crystal & symmetry & theory & computed band gap [eV] \\
\hline
BrPZn2 & P-4m2 & PBEsol & 1.57 \\